Calculated properties

| crystal | space group | method | result |
|---|---|---|---|
| B19 TiPd | - | DFT-r2SCAN | unit cell volume 61.93 Å³; number of atoms in the cell 4 |
| LiBa2O2Br | P3m1, trigonal | r2SCAN+rVV10 | unit cell volume 146.0 Å³; number of atoms in the cell 6 |
| Li2RhH3 | Immm, orthorhombic | DFT-r2SCAN | conventional cell volume 93.00 Å³; number of atoms in the cell 12; volume per atom 7.750 Å³ |
| MgLa4HgSe8 | I-4, tetragonal | DFT-PBE | volume of the conventional unit cell 747.1 Å³; number of formula units Z 2; volume per atom 26.68 Å³ |